Simulation summary

Ga3AsBi2 (P3m1, no. 156) by optPBE-vdW -> theoretical energy gap 0.00 eV
CaCdCoF6 (P-31c, no. 163) by DFT-HSE06 -> theoretical energy gap 4.39 eV
Ca2ZnTe3 (P6322) by DFT-PBEsol -> theoretical energy gap 0.00 eV
CdS (R3m, no. 160) by DFT (LDA) -> theoretical energy gap 0.87 eV; vs observed: CdS (wurtzite, P63mc): band gap 2.42 eV (at Γ)